First-principles data

Formula; Space group; lab value; Theory; Remark; Result
Na3HoCl6; P2_1/c; -; r²SCAN+rVV10; 4f levels left out; "energy above the convex hull 4 meV/atom; density 3.07 g/cm3"
RbCuAsCl6; C2; -; r²SCAN+rVV10; -; "energy above the convex hull 86 meV/atom; cohesive energy per atom 2.89 eV/atom; density 2.84 g/cm3"
Ti2SnTaO8; Cmmm; -; r²SCAN+U; -; "energy above the convex hull 66 meV/atom; density 6.41 g/cm3; E_form (SOC) -2.894 eV/atom"
InVO4; Pnc2; InVO4 (phase not stated): density 4.61 g/cm³ (crystalline phase); r2SCAN; -; "energy above the convex hull 60 meV/atom; cohesive energy per atom 5.29 eV/atom; density 5.58 g/cm3"
Cs3Ba4(CO3)3F5; P6_3mc; -; r2SCAN; -; "energy above the convex hull 0.0 meV/atom; cohesive energy per atom 5.41 eV/atom; density 4.64 g/cm3"
C10H23NO4; P-1; -; r²SCAN+rVV10; -; "energy above the convex hull 107 meV/atom; cohesive energy per atom 4.24 eV/atom; density 1.29 g/cm3"
BaZn2Ti2O7; Imm2; -; r2SCAN; -; "energy above the convex hull 59 meV/atom; cohesive energy per atom 5.60 eV/atom; density 5.21 g/cm3"
RuC4O4F6; P-1; -; r²SCAN+rVV10; -; "energy above the convex hull 134 meV/atom; cohesive energy per atom 5.05 eV/atom; density 2.98 g/cm3"